Computed values

ordered CdS₀.₂₅Te₀.₇₅ (#25) by Stillinger-Weber (force field) => lowest optical phonon at the zone centre (negative if imaginary) 58.51 cm⁻¹
HfTa₂C₃ (#164) by r2SCAN => lowest optical phonon at the zone centre (negative if imaginary) 101.2 cm⁻¹
Ba₂CuO₂Cl (#166), under uniaxial strain of +1.5% in the [0001] direction by PET-MAD-S 1.6 (machine-learned potential) => lowest optical phonon at the zone centre (negative if imaginary) 53.55 cm⁻¹, mean lattice thermal conductivity at 300 K 3.369 W/(m K), lattice thermal conductivity across the c axis at 300 K 3.816 W/(m K), lattice thermal conductivity along the c axis at 300 K 2.474 W/(m K), mean lattice thermal conductivity at 300 K with a single isotope of each element 3.396 W/(m K)
LuN₂ (#225) by PET-OMat-S (machine-learned potential) => lowest optical phonon at the zone centre (negative if imaginary) 309.6 cm⁻¹
KBe2BO3F2 (R32), at 15 GPa by PBEsol => lowest optical phonon at the zone centre (negative if imaginary) 180.1 cm⁻¹, mean electronic relative permittivity 2.689, long-wavelength refractive index (mean over directions) 1.640, birefringence (extraordinary less ordinary index) -0.049 [experiment: KBe2BO3F2 (R32) at ambient pressure: refractive index 1.4 (single crystal, at 656.3 nm, along c), size of the birefringence 0.08 (single crystal, at 200 nm)]
RuWMo₂ (#225) by PET-MAD-S 1.6 (machine-learned potential) => lowest optical phonon at the zone centre (negative if imaginary) 88.59 cm⁻¹
SrMg₂N₂ (#164) by CHGNet 0.3.0+D3(BJ) (machine-learned potential) => lowest optical phonon at the zone centre (negative if imaginary) 126.0 cm⁻¹
MoTiN₂ (#187) by PBEsol => lowest optical phonon at the zone centre (negative if imaginary) 180.6 cm⁻¹, resistivity from phonons at 300 K (in the basal plane) 50.45 μΩ cm, resistivity from phonons at 300 K (along c) 77.84 μΩ cm, electron-phonon coupling constant λ 0.831, electrons' mean free path at 300 K 2.171 nm
WSiC2 (P3m1) by PBEsol => lowest optical phonon at the zone centre (negative if imaginary) 147.4 cm⁻¹
CoCu (#187) by SevenNet-0 (machine-learned potential) => lowest optical phonon at the zone centre (negative if imaginary) 105.9 cm⁻¹
LiHgN (#216) by PET-OMAD-S (machine-learned potential) => lowest optical phonon at the zone centre (negative if imaginary) 157.0 cm⁻¹
wurtzite GeC (P63mc), +2% biaxial strain in the (0001) plane by PBEsol => lowest optical phonon at the zone centre (negative if imaginary) 150.0 cm⁻¹, mean lattice thermal conductivity at 300 K 191.3 W/(m K), lattice thermal conductivity across the c axis at 300 K 191.6 W/(m K), lattice thermal conductivity along the c axis at 300 K 190.9 W/(m K), mean lattice thermal conductivity at 300 K with a single isotope of each element 677.7 W/(m K)
TaSiC2 (P-6m2) by PBEsol => lowest optical phonon at the zone centre (negative if imaginary) -197.6 cm⁻¹
B32 LiGa, (001)-plane biaxial strain: -3% by PBE => lowest optical phonon at the zone centre (negative if imaginary) 164.0 cm⁻¹
TiWTaAl (F-43m), on the lattice of TiWMoAl by PBE => lowest optical phonon at the zone centre (negative if imaginary) 144.2 cm⁻¹
RuCoSi₂ (#4) by PET-OMat-S (machine-learned potential) => lowest optical phonon at the zone centre (negative if imaginary) 139.8 cm⁻¹